Computed values

Calculations on K6PdF12 (R-3) with r2SCAN meta-GGA yield a net spin moment of 0.1 Bohr magnetons per atom. With r2SCAN meta-GGA, we obtain for Li5TaO5 (C2/m) a Li-projected mean phonon frequency of 399 1/cm, a Ta-projected mean phonon frequency of 176 1/cm and an O-projected mean phonon frequency of 425 1/cm. With r²SCAN+U, we obtain for a random solid solution of NiMn0.5Ti0.5O3 (R-3) a mean Ti–O NN distance of 1.97 Å and a mean Mn–O NN distance of 1.91 Å. With DFT (PBEsol), we obtain for Cu3Rh2PtNi2 (Cm) a net spin moment of 0.2 Bohr magnetons per atom. Calculations on BaPbTi2O6 (Pmm2) with DFT (PBEsol) yield a G_Hill of 65.32 GPa, a VRH Young's modulus of 162.9 GPa, a ν_H of 0.247, a longitudinal wave speed c_L in a polycrystal of 5.254 km s⁻¹ and a v_t (polycrystal) of 3.045 km s⁻¹. Calculations on La8Ag2C (C2/m) with r2SCAN meta-GGA yield a distance to the convex hull of 42 meV per atom, a cohesive energy of 4.19 eV atom⁻¹ and a ρ of 6.36 g/cc. With r2SCAN meta-GGA, we obtain for Zr10CoSb5 (I422) a density of states at the Fermi level with spin-orbit coupling of 0.51 per eV per atom. Calculations on the AlAs(100)/GaAs(100) interface, fit 2 with HSE06 hybrid DFT yield an E_v(AlAs) - E_v(GaAs) of -0.54 eV. Experimentally, the interface of AlAs with GaAs (zincblende) has a valence band offset of 0.55 eV (GaAs's edge is the higher). Calculations on C12H8MnN10 (P-1) with r²SCAN+rVV10 yield a shear modulus G of 4.5 GPa, a Young's modulus E of 12.1 GPa, a Poisson's ratio ν of 0.35, a ρ of 1.65 g/cc, a bulk modulus −V(∂P/∂V) of 11.5 GPa and a universal anisotropy of 5.3. Calculations on NaLiS (P4/nmm) (at 300 K) with r2SCAN meta-GGA yield a median free path ℓ of the phonons that carry heat of 9.1 nm, a median group velocity v_g of the heat carriers of 3.2 km s⁻¹ and a median relaxation time of heat-carrying phonons of 2.9 ps. Calculations on Sb2Se3(100) deposited on NaInS2(10-14) with r²SCAN+rVV10 yield an interfacial work of separation of 0.30 J/m^2, a minimum distance across the interface d_min of 2.85 Å and an interface dipole of -0.07 eV. With r²SCAN+rVV10, we obtain for non-crystalline As–Se (42 at.% As and 58 at.% Se) (remark: a learned potential made the glass) a harmonic c_V at 500 K of 0.317 J g⁻¹ K⁻¹ and a harmonic c_V at 600 K of 0.319 J g⁻¹ K⁻¹. With r²SCAN+U, we obtain for CaInMoF6 (P-31c) a B/G of 3.13, a P-wave velocity V_P of 3.38 km s⁻¹, a transverse acoustic velocity of 1.60 km s⁻¹, a Debye velocity of 1.80 km s⁻¹, a T_Debye of 203 K and a lower limit of lattice thermal conductivity of 0.52 W/(m·K). Calculations on Hf2RuSi2 (C2/m) with DFT (PBEsol) yield a volume per atom of 16 A^3/atom. With HSE06 hybrid DFT, we obtain for a thin (100)-oriented layer of SrAu2Al2 (about 9 Å thick (on the ordered crystal's own axes), with Ge for the outermost Al) a work function φ of 4.0 eV. With r2SCAN meta-GGA, we obtain for Pd2Ag3Au6 (C2/m) an elastic constant C44 of 42.6 GPa, an elastic constant C55 of 33.1 GPa, an elastic constant C66 of 23.2 GPa, an elastic constant C15 of 5.2 GPa, an elastic constant C25 of 9.8 GPa and an elastic constant C35 of -15.9 GPa. With SCAN+rVV10, we obtain for the (11-20) surface plane of BaGaAl (P-6m2) (8.9 Å film) a work function φ of 3.1 eV. With PET-OMAD-S (machine-learned potential), we obtain for ordered InSb0.75As0.25 (Pm-3m) a bulk modulus B of 55 GPa. Calculations on Zn2GeSe4 (I-42m) with r²SCAN+D3(BJ)-ATM (remark: doubtful: it includes the strain energy of another functional's geometry) yield an enthalpy of formation of -0.6 eV atom⁻¹. Calculations on CaCuIn2 (Cmcm) (at 1 GPa) with r2SCAN meta-GGA yield a calculated bandgap of 0.0 eV. With AM05, we obtain for Pd2AgCu3 (Fddd) a near-Fermi-level density of states (DOS, window half-width ≈ 0.4 eV) of 0.383 states/eV per atom. With DFT-LDA, we obtain for Nb5Cu4Si4 (I4/m) a bulk modulus B of 209 GPa. With r2SCAN meta-GGA, we obtain for Ti4ON3 (Pm-3m) a resistivity temperature coefficient α at 300 K of 0.39 % per K, a volume resistivity at 77 K of 3.3 micro-ohm cm, an electrical resistivity ρ at 300 K of a 8 nm wire oriented along the most favourable of the three axes of 33 micro-ohm cm, a current-weighted carrier mean free path ℓ (300 K) of 2.2 nm, a Drude scattering time τ at 300 K of 3.0 fs and an electronic thermal conductivity LσT at 300 K (Wiedemann–Franz) of 26 W/(m·K). With r²SCAN+rVV10 with HSE06 band edges, we obtain for P63/mmc InGaO3(11-20) on Ima2 Sr2In2O5(100) an E_v(InGaO3) - E_v(Sr2In2O5) of -2.19 eV and an E_c(InGaO3) - E_c(Sr2In2O5) of -1.20 eV.